{"formula": "a-Ti30Mg28Zr23N19", "xc": "DFT-r2SCAN", "remark": "a learned potential made the glass; some cells are partly ordered; this method failed its lab check", "κ_e + κ_L at 600 K [W m⁻¹ K⁻¹]": 7.20}
{"formula": "Mo50Si32Ta18 metallic glass", "xc": "DFT-r2SCAN", "remark": "a learned potential made the glass; this method failed its lab check", "κ_e + κ_L at 100 K [W m⁻¹ K⁻¹]": 1.82, "κ_e + κ_L at 150 K [W m⁻¹ K⁻¹]": 2.58, "κ_e + κ_L at 200 K [W m⁻¹ K⁻¹]": 3.30, "κ_e + κ_L at 250 K [W m⁻¹ K⁻¹]": 4.01, "κ_e + κ_L at 400 K [W m⁻¹ K⁻¹]": 6.15, "κ_e + κ_L at 500 K [W m⁻¹ K⁻¹]": 7.63}